MoO<sub>2</sub>I<sub>2</sub> in #15
functional: r2SCAN+D4
net moment: 0.00 μB/formula unit

Nd<sub>2</sub>CuTiO<sub>6</sub> in #14
functional: r²SCAN
remark: 4f moments left out
net moment: 0.00 μB/formula unit

YNiGa<sub>2</sub> in #63
functional: LDA
net moment: 0.00 μB/formula unit

BeSiN<sub>2</sub> in #166
functional: r²SCAN
net moment: 0.00 μB/formula unit

Ba(SCN)<sub>2</sub> in #31
functional: r²SCAN
net moment: 0.00 μB/formula unit

Ca<sub>2</sub>Fe<sub>2</sub>TaN<sub>5</sub> in #12
functional: r²SCAN
net moment: 0.00 μB/formula unit

Cd<sub>4</sub>Mn<sub>8</sub>Se<sub>3</sub>S<sub>9</sub> in #115
functional: r²SCAN
net moment: 0.00 μB/formula unit

Hf<sub>2</sub>Rh<sub>2</sub>SiTe in #115
functional: r²SCAN
net moment: 0.00 μB/formula unit

NaZr<sub>8</sub>Al<sub>2</sub>Bi<sub>4</sub>N<sub>4</sub> in #6
functional: r²SCAN
net moment: 0.00 μB/formula unit

C<sub>14</sub>H<sub>20</sub>CuF<sub>12</sub>N<sub>2</sub>O<sub>2</sub> in #13
functional: PBEsol+D3
remark: another spin order may be lower
net moment: 1.00 μB/formula unit

Li<sub>3</sub>TaMo<sub>2</sub>Os<sub>2</sub>Ir<sub>4</sub> in #71
functional: r2SCAN+rVV10
net moment: 0.00 μB/formula unit

1T-CoTe<sub>2</sub>
functional: r2SCAN+rVV10
net moment: 0.00 μB/formula unit